DFT results

When La2CrSi2 (C2/m, no. 12) is calculated with r2SCAN, the calculated band gap E_g is 0.00 eV.
We ran r2SCAN on the Sr_Hf–Mg_Hf center in ferroelectric orthorhombic HfO2 and found that its binding energy (Mg_Hf′′ + Sr_Hf′′ -> (Mg_Hf–Sr_Hf)′′′′, energy cost of separating the pair) is -0.55 eV.
When bilayer Sb2Te3 is calculated with r²SCAN+rVV10 (remark: this method failed a lab check: work of separation), the work of adhesion (W_ad) is 0.323 J/m².
We ran HSE06 on Ba4AsP2 (I-42d) and found that its maximum absolute local magnetic moment on As (atomic-sphere integration) is 0.26 Bohr magnetons and its maximum absolute local magnetic moment on P (atomic-sphere integration) is 0.22 Bohr magnetons.